formula, symmetry, method, remark, magnetic moment per formula unit [μB]
DyNiB4, Pbam, r2SCAN meta-GGA, 4f moments left out, 0.00
Sr3EuN2Cl2, Cm, r2SCAN meta-GGA, -, 7.00
K2Tl2SiTe4, Cc, r2SCAN+rVV10, -, 0.00
BaLa5In2, P4/mmm, r2SCAN+rVV10, -, 0.76
SbVS4, P-6m2, PBE+D3(BJ), another spin order may be lower, 0.83
Ta2Fe3Co, P63/mmc, N12, -, 2.42
TlTaS3, R3m, r2SCAN meta-GGA, -, 0.00
Ni7Si, Fm-3m, AM05, -, 2.61
AlV2O4, P2/m, r2SCAN meta-GGA, the magnetic order is undecided, 0.00
Ti2FeCoSb2, R3m, r2SCAN meta-GGA, doubtful, 0.99
GaAl2N3, Cmc21, r2SCAN+rVV10, -, 0.00
CdSnSb2, P-4m2, r2SCAN+rVV10, -, 0.00
Ba2GeO4, Pna21, r2SCAN meta-GGA, -, 0.00
Cu3Co3Te8, R-3m, r2SCAN meta-GGA, -, 0.00
Co2CCl2, P-3m1, DFT-LDA, another spin order may be lower, 1.34
RuTeSe, Pmn21, r2SCAN+rVV10, -, 0.00
ZnHfO3, R3c, r2SCAN meta-GGA, -, 0.00
SiBr2F2, Fmm2, HSE06 hybrid DFT, -, 0.00
Ti4TaCrSi4, P3m1, GAM, another spin order may be lower, 2.96
LuIrSn, F-43m, r2SCAN meta-GGA, -, 0.00
Ca2Cu3O5, Immm, r2SCAN meta-GGA, -, 0.00
CuAu6In2, P-62m, DFT (PBEsol), -, 0.00
WPt6Ni, P4/mmm, MS0, doubtful; another spin order may be lower, 1.60
Ba2Cu2Se3, P21/m, r2SCAN meta-GGA, -, 0.00